Calculated properties

trigonal indium tellurate (In$_{2}$TeO$_{6}$) in P321, N$_{O}$ defect, Wyckoff site 6g, x = 0.09, y = 0.21, z = 0.22; r2SCAN with HSE06 band edges; transition level ε(3+/2+) measured down from the CBM: 2.53 eV; transition level ε(0/-) measured from the VBM: 2.53 eV; transition level ε(0/-) measured down from the CBM: 0.56 eV
triclinic SrWON$_{2}$ in P1, Mn$_{W}$ defect, 1a (0.1, 0.16, 0.61); r2SCAN with HSE06 band edges (remark: further charges may be stable); transition level ε(+/-) measured down from the CBM: 1.00 eV; transition level ε(-/2-) measured from the VBM: 0.63 eV; transition level ε(-/2-) measured down from the CBM: 0.78 eV
Mg3ZnO4 in P4/mmm, Al on Mg's site, site 1a at 0 0 0; r2SCAN with HSE06 band edges; transition level ε(+/0) measured down from the CBM: 0.03 eV
tetragonal ordered PbZr$_{0.5}$Ti$_{0.5}$O$_{3}$ in P4mm, N$_{O}$ defect, 4d position, fractional coordinates 0.26, 0.26, 0.35; r2SCAN with HSE06 band edges; transition level ε(3+/2+) measured down from the CBM: 2.97 eV
monoclinic vanadium(V) oxide (V$_{2}$O$_{5}$) in Cc, O$_{i}$ defect; r2SCAN with HSE06 band edges (remark: further charges may be stable); transition level ε(3+/2+) measured down from the CBM: 2.12 eV; transition level ε(2+/0) measured from the VBM: 1.99 eV; transition level ε(0/2-) measured from the VBM: 2.15 eV; transition level ε(0/2-) measured down from the CBM: 0.83 eV